* TaNbV2O10 [P4, #75]: PBE unit cell volume 191.0 Å³, number of formula units Z 1, volume per atom 13.64 Å³
* Pb7S5Se2 [P-1, #2]: PBEsol (remark: doubtful: it relaxed to a cell whose proportions differ from the given one's by over 8%) unit cell volume 370.4 Å³, number of atoms in the cell 14, volume per atom 26.46 Å³